## BaCuZnPTe (space group Pnma, orthorhombic), H in an interstitial position (H_i)
r²SCAN, against HSE06's band edges results
donor depth below Ec: 0.30 eV
acceptor level above the VBM: 0.71 eV
deepest defect transition level, from the nearer of the VBM and CBM: 0.30 eV
formation energy of interstitial H⁺ with the Fermi level at the valence band maximum: 0.82 eV

## SrMgAuGe2 (space group I-4m2, tetragonal)
r2SCAN results
theoretical SOC-corrected band gap: 0.00 eV

## CaGa4O7 (space group C2/c, monoclinic), holes in the valence band
HSE06 + spin-orbit coupling results
maximum PF/τ at room temperature: 11 ×10¹⁰ W/(m K² s)
maximum PF/τ at 600 K: 14 ×10¹⁰ W/(m K² s)
maximum PF/τ at 900 K: 14 ×10¹⁰ W/(m K² s)

## Ni–Cu–P metallic glass (51 at.% Ni, 30 at.% Cu and 19 at.% P)
r2SCAN results
remark: a learned potential made the glass; not converged
Seebeck coefficient α (T = 300 K): 2.8 μV K⁻¹

## TaSb3O8 (space group Pc, monoclinic)
r2SCAN results
elastic modulus c44: 56.7 GPa
elastic modulus c55: 48.9 GPa
elastic modulus c66: 111 GPa
elastic modulus c15: 0.5 GPa
elastic modulus c25: 2.7 GPa
elastic modulus c35: 1.1 GPa

## triclinic perovskite BiNiO3
r²SCAN+U results
one-dimensional rms displacement of Bi atoms at 0 K: 0.029 Å
one-dimensional rms displacement of Ni atoms at 0 K: 0.039 Å
one-dimensional rms displacement of O atoms at 0 K: 0.056 Å

## ScNi2Ge (space group Fm-3m)
r2SCAN results
ω_log (r2SCAN): 7.0 meV
defect-free London length λL: 74 nm
clean-limit coherence length (r2SCAN): 31 nm
relative spread of the superconducting gap Δk across the Fermi surface in r2SCAN: 36 %
r2SCAN product λ⟨ω²⟩ of EPC constant and mean square phonon frequency: 120 meV²

## Sr2FeTeO6 (space group P-1, triclinic)
r²SCAN+U results
max. atomic-sphere spin moment ms: 3.40 μ_B

## NbSiC2 (space group P3m1, trigonal)
PBEsol results
formation energy per atom: 0.0 eV per atom

## CaGeSiO5 (space group C2/c, monoclinic), Ge-site Fe (Fe_Ge)
r²SCAN with HSE06 band edges results
remark: further charges may be stable
N_unpaired (q = +1): 3
N_unpaired (q = 0): 4
N_unpaired (q = -1): 5
N_unpaired (q = -2): 4

## Hg3ZnSe2Te2 (space group R3m, rhombohedral), same cell size and shape as Cd3ZnSe2Te2
PBEsol results
bulk modulus B0: 52 GPa

## cubic diamond (C), H–C defect pair (H_i–C_i)
HSE06 results
pairing energy for EF at the VBM (positive = bound): 2.45 eV
pairing energy for EF at midgap (positive = bound): 4.00 eV
pairing energy for EF at the CBM (positive = bound): 2.57 eV
pairing energy for neutral defects (positive = bound): 4.00 eV

## Zr4Ru5Sn (space group P4/mmm, tetragonal)
r2SCAN results
per-atom electron population of the occupied Sn(5p) states: 2.6
occupied Sn 5p band center relative to the Fermi level: -4.49 eV

## ThS2(100) grown on AlInAs2(100) [zincblende (110)]
r²SCAN+rVV10 results
W_sep: 0.50 J/m²
shortest interatomic distance across the interface: 2.24 Å

## C4H8N3O4As (space group P1, triclinic), pressure: 0.5 GPa
rev-vdW-DF2 results
remark: doubtful
electron band mass: 4.71 m_e

## ScZrAu (space group Pnma, orthorhombic)
r2SCAN results
perceptual lightness L*: 75
colour parameter a*: 1
CIELAB b*: 0.00
chroma in the CIE L*a*b* colour space: 1

## SrCa3Rh (space group P-1, triclinic)
r2SCAN results
mean Sr Bader volume: 30.3 Å³
mean Ca Bader volume: 28.4 Å³
mean Rh Bader volume: 64.6 Å³

## BaMgS2O8 (space group P-3m1, trigonal)
PBEsol results
lowest optical phonon frequency at Γ (imaginary shown as negative): -66.72 1/cm
average high-frequency dielectric constant: 2.570
directionally averaged long-wavelength refractive index: 1.603
ne − no: -0.029

## Ca2NiIrN2 (space group Pmmm, orthorhombic), 193Ir Mössbauer parameters
r2SCAN results
isomer shift (IS) at the Ir site relative to Ir metal: 1.72 mm/s

## Sr(NO3)2 (space group Pa-3), Sr vacancy
r²SCAN with HSE06 band edges results
N_unpaired (q = +1): 1
N_unpaired (q = 0): 0.00
N_unpaired (q = -1): 1
N_unpaired (q = -2): 0.00

## AgTaO3 (space group R-3c, rhombohedral)
derived from r²SCAN and from the RPA on formation and cohesion (on r²SCAN's orbitals) results
discrepancy in energy of formation between the random-phase approximation and the exchange-correlation functional: 0.03 eV per atom

## CdZn3S2Te2 (space group Pm)
PET-MAD-S 1.6 (machine-learned potential) results
V/N: 25 Å^3/atom

## CuMnTaO6 (space group P42nm)
r²SCAN+U results
E above hull: 54 meV/atom
theoretical density: 7.12 g/cm³
ΔHf (incl. SOC): -1.995 eV per atom

## Ag2AlBS4 (space group I-4), B vacancy
r²SCAN with HSE06 band edges results
remark: further charges may be stable
N_unpaired (q = +1): 0.00
N_unpaired (q = -1): 2
N_unpaired (q = -2): 1
N_unpaired (q = -3): 0.00

## C4H12Cl4Se2Te (space group P21/c)
r²SCAN+rVV10 results
mean C Bader volume: 11.3 Å³
mean H Bader volume: 6.2 Å³
mean Te Bader volume: 19.1 Å³
mean Se Bader volume: 25.6 Å³
mean Cl Bader volume: 32.9 Å³

## SrCaCdP2 (space group Cmc21, orthorhombic), calculated at 600 K
r²SCAN+rVV10 results
κL,a: 1.9 W/m-K
lattice thermal conductivity along the b axis: 1.1 W/m-K
lattice thermal conductivity along [001]: 1.2 W/m-K

## Sr4GaP (space group Cmmm, orthorhombic)
r2SCAN results
spontaneous magnetization: 0.015 T
spin polarization ratio at the Fermi level: 48 %

## Na2NbS3 (space group P-1, triclinic)
r2SCAN results
V/N: 20 Å^3/atom

## Fe2TiO4 (space group P21, monoclinic)
r²SCAN+U results
electron effective mass me* along the a direction: 1.9 m_e

## Sc6CuC4 (space group Cmcm, orthorhombic)
r2SCAN results
perceptual lightness L*: 73
colour parameter a*: -3
CIELAB b*: 3
chroma in the CIE L*a*b* colour space: 4

## CaHfV2O8 (space group I-4m2, tetragonal)
r2SCAN results
remark: without LO-TO splitting
highest optical phonon frequency at Γ: 925 1/cm

## CaAgBi2 (space group P4/nmm, tetragonal)
r²SCAN+rVV10 results
optical reflectivity R at 450 nm: 41 %
optical reflectivity R at 550 nm: 36 %
optical reflectivity R at 633 nm: 65 %
optical reflectivity R at 650 nm: 68 %